{"formula": "Ba3VSe5", "sg": "I4/mcm, no. 140", "xc": "LDA", "remark": "doubtful: it includes the strain energy of another functional's geometry", "enthalpy of formation [eV/atom]": -1.56}
{"formula": "La6N3S4Br", "sg": "Pnma", "xc": "r2SCAN", "distance to the convex hull [meV/atom]": 0.0, "crystal binding energy relative to isolated atoms [eV/atom]": 5.88, "crystallographic density D_x [g/cm³]": 5.36}